With r2SCAN+U, we obtain for CsUNb2O8 (P-3m1) an energy above hull of 99 meV/atom and a density of 4.32 g/cm³.
With r2SCAN+rVV10, we obtain for monoclinic Sr2CuCl6 (P21/c) a highest phonon frequency of 310 cm-1, a highest longitudinal phonon frequency at gamma of 309 cm-1, a mean phonon frequency of 151 cm-1, a Debye temperature of the mean phonon frequency of 290 K, a widest phonon gap of 37 cm-1 and a zero point energy of 28.1 meV/atom.
Calculations on monoclinic Ge2SbO6 (C2/c) with r2SCAN meta-GGA yield an electrons per atom (filled shells, Ge 4s) of 0.5, a band centre from the Fermi level (filled shells, Ge 4s) of -10.15 eV, an electrons per atom (filled shells, Ge 4p) of 1.0, a band centre from the Fermi level (filled shells, Ge 4p) of -6.84 eV, an electrons per atom (filled shells, Sb 5s) of 1.3 and a band centre from the Fermi level (filled shells, Sb 5s) of -8.21 eV.
With SevenNet-0 (machine-learned potential), we obtain for Yb3PbC (Pm-3m) a volume of 25.1 Å³/atom.
Calculations on tetragonal Nb2Mn5AlB2 (P4/mbm) with r2SCAN meta-GGA yield a site moments (Nb) of -0.55 μB, a site moments (Al) of -0.05 μB and a site moments (B) of -0.14 μB.
With r2SCAN+rVV10, we obtain for I4/mmm BaO2(110) on P4/nmm LaOBr(001), fit 2 a work of separation of 0.295 J/m², a shortest distance across of 3.38 Å and an interface dipole of -0.349 eV.
With r2SCAN+D3(BJ), we obtain for monoclinic In2TeS4 (C2/m) a lowest optical phonon at the zone centre (negative if imaginary) of -63.05 cm⁻¹.
Calculations on tetragonal TbCo4B4 (P42/nmc) with r2SCAN meta-GGA yield a states at the Fermi level of 0.38 per eV per atom.
With PBEsol+SOC, we obtain for hexagonal YPtSn (P-62m) a phonon energy below which half of the resistivity at 77 K lies of 9.5 meV.
Calculations on a Na vacancy defect in orthorhombic NaLaGa4S8 (Fddd) (in the growth that favours it most) with r2SCAN with HSE06 band edges (remark: further charges may be stable) yield a formation energy with Fermi level in mid gap of 0.22 eV.
Calculations on monoclinic AuZn11In (C2/m) with r2SCAN meta-GGA yield an absorption of a small sphere in water (400 to 700 nm) of 5.5 μm²/μm³ and an absorption of a small sphere in water (700 to 1350 nm) of 1.5 μm²/μm³.
With r2SCAN meta-GGA, we obtain for O-terminated diamond (100) covered by CoAl an interface energy of -2.42 J/m².
With r2SCAN meta-GGA, we obtain for monoclinic Li4AlRuO6 (C2) a volume of 8.5 Å³/atom.
With r2SCAN meta-GGA, we obtain for monoclinic Rh2FeSe6 (C2/m) (remark: doubtful: the average over energy may be far from the value at the Fermi level itself, and can even change the other way) a density of states within about 0.2 eV of the Fermi level of 0.251 states/eV per atom.
Calculations on an As self-interstitial in rhombohedral K3Ag3As2 (R-3m) (in the growth that favours it most) with r2SCAN+rVV10 with HSE06 band edges yield a formation energy with Fermi level at valence band top (charge +1) of 1.71 eV, a formation energy with Fermi level at valence band top (charge 0) of 1.89 eV, a formation energy with Fermi level at valence band top (charge -1) of 3.06 eV and a formation energy with Fermi level at valence band top (charge -2) of 5.50 eV.
Calculations on tetragonal BaLa2PdO5 (P4/mbm) (at 300 K) with r2SCAN meta-GGA yield a frequency below which heat is carried (50%) of 66 cm-1 and a frequency below which heat is carried (90%) of 292 cm-1.
Calculations on rhombohedral InSnTe (R-3m) with rVV10 yield a lowest optical phonon at the zone centre (negative if imaginary) of 27.09 cm⁻¹.
Calculations on cubic ordered Mg0.75Cd1.25Si (P-43m) with MS-PBEl yield a density of states within about 0.4 eV of the Fermi level of 0.141 states/eV per atom and an energy of mixing from Mg2Si and Cd2Si in the Fm-3m structure of -16.96 meV/atom.
Calculations on rhombohedral Mg2CuAu4In (R-3m) with r2SCAN meta-GGA yield an electrons per atom (filled shells, In 5p) of 2.9 and a band centre from the Fermi level (filled shells, In 5p) of -3.81 eV.
Calculations on orthorhombic CoNb4Te4 (Pbam) with r2SCAN+rVV10 yield an electrons per atom (filled shells, Te 5p) of 4.3 and a band centre from the Fermi level (filled shells, Te 5p) of -2.87 eV.
Calculations on a Dy vacancy defect in rhombohedral TlDySe2 (R-3m) with r2SCAN+rVV10 with HSE06 band edges (remark: 4f levels left out) yield a transition level above valence band (0/-1) of 0.01 eV, a transition level below conduction band (0/-1) of 1.69 eV, a transition level above valence band (-1/-2) of 0.03 eV, a transition level below conduction band (-1/-2) of 1.67 eV, a transition level above valence band (-2/-3) of 0.08 eV and a transition level below conduction band (-2/-3) of 1.62 eV.
Calculations on orthorhombic thallium gallium ditelluride (TlGaTe2) (Ama2) with r2SCAN meta-GGA yield a formation energy of -0.35 eV/atom.
With HSE06+SOC, we obtain for holes in Li2O2 (Pnma) a highest power factor over relaxation time (300 K) of 14 ×10¹⁰ W/(m K² s), a highest power factor over relaxation time (600 K) of 39 ×10¹⁰ W/(m K² s) and a highest power factor over relaxation time (900 K) of 60 ×10¹⁰ W/(m K² s).
Calculations on rhombohedral Ti2ZnAl3 (R-3m) with PET-OMat-S (machine-learned potential) yield a bulk modulus of 110 GPa.